LaSnH in Cmcm by DFT-r2SCAN → unit cell volume (12 atoms) 255.5 Å³
Cu4Zn2SiGeS4Te4 in Amm2 by DFT-PBEsol → volume of the unit cell (32 atoms) 700.3 Å³
Nd3Cr2Si7 in R-3m by DFT-PBE → unit cell volume (hexagonal axes) 632.9 Å³, number of formula units Z 3
cubic InN by DFT (LDA) → unit cell volume (8 atoms) 119.8 Å³